crystal & space group & case & theory & result & experimental value \\
\hline
tetragonal HoPS$_{4}$ & No. 142 & calculated at 300 K & r2SCAN & lattice contribution to the thermal conductivity 1.4 W m-1 K-1; isotopically pure lattice thermal conductivity 1.4 W m-1 K-1; phonon thermal conductivity κ$_{ph}$ in grains of size 100 nm 0.94 W m-1 K-1; lattice thermal diffusivity (D$_{lat}$) 0.88 mm²/s; ρc_v 1.57 MJ/(m³ K); anharmonic linewidth/frequency (heat-capacity-weighted, %) 3.5 & - \\
rhombohedral BiYbBa$_{2}$O$_{6}$ & No. 148 & calculated at 300 K & r2SCAN & κ$_{L}$ along a 2.1 W m-1 K-1; κ$_{lat}$ (b axis) 2.1 W m-1 K-1; c-axis lattice thermal conductivity 2.3 W m-1 K-1 & - \\
ilmenite-type MnZnO$_{3}$ & - & calculated at 600 K & r²SCAN+U & lattice contribution to the thermal conductivity 5.0 W m-1 K-1; isotopically pure lattice thermal conductivity 5.0 W m-1 K-1; phonon thermal conductivity κ$_{ph}$ in grains of size 100 nm 3.7 W m-1 K-1; lattice thermal diffusivity (D$_{lat}$) 1.3 mm²/s; ρc_v 3.90 MJ/(m³ K); anharmonic linewidth/frequency (heat-capacity-weighted, %) 3.1 & - \\
CdP2O6 & C2/c & at 300 K & r2SCAN & κ$_{lat}$ (b axis) 1.1 W m-1 K-1 & - \\
orthorhombic AuCsTe & No. 51 & calculated at 300 K & r²SCAN+rVV10 & lattice contribution to the thermal conductivity 0.45 W m-1 K-1; isotopically pure lattice thermal conductivity 0.45 W m-1 K-1; phonon thermal conductivity κ$_{ph}$ in grains of size 100 nm 0.38 W m-1 K-1; lattice thermal diffusivity (D$_{lat}$) 0.43 mm²/s; ρc_v 1.05 MJ/(m³ K); anharmonic linewidth/frequency (heat-capacity-weighted, %) 7.5 & - \\
monoclinic BiLuO$_{4}$ & No. 15 & calculated at 300 K & r2SCAN & lattice contribution to the thermal conductivity 3.8 W m-1 K-1; isotopically pure lattice thermal conductivity 3.8 W m-1 K-1; phonon thermal conductivity κ$_{ph}$ in grains of size 100 nm 2.9 W m-1 K-1; lattice thermal diffusivity (D$_{lat}$) 1.5 mm²/s; ρc_v 2.60 MJ/(m³ K); anharmonic linewidth/frequency (heat-capacity-weighted, %) 3.0 & - \\
rhombohedral B$_{6}$P & No. 166 & calculated at 300 K & r2SCAN & κ$_{L}$ along a 210 W m-1 K-1; κ$_{lat}$ (b axis) 210 W m-1 K-1; c-axis lattice thermal conductivity 190 W m-1 K-1 & thermal conductivity = 0.38 W/(cm K) (rhombohedral), thermal conductivity = 38 W/(m K) (boron carbide type, polycrystal, 300 K) \\
neodymium aluminium borate & #15 & at 600 K & r2SCAN & κ$_{L}$ along a 4.3 W m-1 K-1; κ$_{lat}$ (b axis) 5.2 W m-1 K-1; c-axis lattice thermal conductivity 3.1 W m-1 K-1 & - \\
tetragonal SnGa$_{2}$MgAs$_{4}$ & No. 121 & calculated at 300 K & r²SCAN+rVV10 & κ$_{L}$ along a 16 W m-1 K-1; κ$_{lat}$ (b axis) 16 W m-1 K-1; c-axis lattice thermal conductivity 15 W m-1 K-1 & - \\
monoclinic Ni$_{2}$ZnAgF$_{8}$ & No. 12 & calculated at 300 K & r²SCAN+U & lattice contribution to the thermal conductivity 4.5 W m-1 K-1; isotopically pure lattice thermal conductivity 4.5 W m-1 K-1; phonon thermal conductivity κ$_{ph}$ in grains of size 100 nm 3.8 W m-1 K-1; lattice thermal diffusivity (D$_{lat}$) 1.5 mm²/s; ρc_v 2.96 MJ/(m³ K); anharmonic linewidth/frequency (heat-capacity-weighted, %) 3.4 & - \\
monoclinic YLaS$_{3}$ & No. 11 & calculated at 300 K & r2SCAN & κ$_{L}$ along a 1.1 W m-1 K-1; κ$_{lat}$ (b axis) 2.7 W m-1 K-1; c-axis lattice thermal conductivity 1.4 W m-1 K-1 & - \\
monoclinic TiMnO$_{4}$ & No. 14 & calculated at 300 K & r²SCAN+U & κ$_{L}$ along a 13 W m-1 K-1; κ$_{lat}$ (b axis) 12 W m-1 K-1; c-axis lattice thermal conductivity 15 W m-1 K-1 & - \\